Calculated properties

1. BNbO₄ (space group F4̄3m, cubic): r²SCAN+D3(BJ) (remark: without LO-TO splitting) highest zone-center phonon 1139 cm⁻¹
2. NaVP₂S₆ (space group Fdd2, orthorhombic): r2SCAN magnetisation 0.098 T
3. AgGaGeO₄ (space group I4̄, tetragonal): r2SCAN (remark: signs depend on the cell's orientation) second-harmonic coefficient (d14) 1.62 pm/V, second-harmonic coefficient (d31) 0.95 pm/V
4. CaAg2SiTe4 (space group I-42m): r²SCAN + SOC undoped conductivity over relaxation time (a, 900 K) 0.00087 ×10¹⁸ per Ω m s, undoped conductivity over relaxation time (c, 900 K) 0.00087 ×10¹⁸ per Ω m s
5. EuCdP2O7 (space group P-1): r2SCAN nearest neighbours (P–O) 1.50 Å, nearest neighbours (Cd–O) 2.24 Å, nearest neighbours (Eu–O) 2.48 Å
6. InSe3 (space group P1): r²SCAN and r²SCAN+rVV10 electronic permittivity 8.53, ionic permittivity 5.72, refractive index 2.92, birefringence 0.403, reflectance below the gap 0.240, electronic polarisability 19.6 Å³ per formula unit
7. Al5As3P2 (space group R3m): r2SCAN density 3.194 g/cm³, mean distance to the nearest neighbour 2.406 Å, lattice constant a 3.958 Å, lattice constant c 48.48 Å, mean distance from the P site to its 4 nearest neighbours 2.397 Å
8. Sr₂CaGeN (space group P4/mmm, tetragonal): r²SCAN+rVV10 interband ε2 (3 eV) 6.5, interband ε2 (5 eV) 4.0